First-principles data

RhTeS2 [C2/m] by PBEsol -> volume of the conventional unit cell (8 atoms) 165.0 Å³
Sm$_{2}$Te$_{5}$ [Cmcm] by r2SCAN+rVV10 -> volume of the conventional unit cell (28 atoms) 849.0 Å³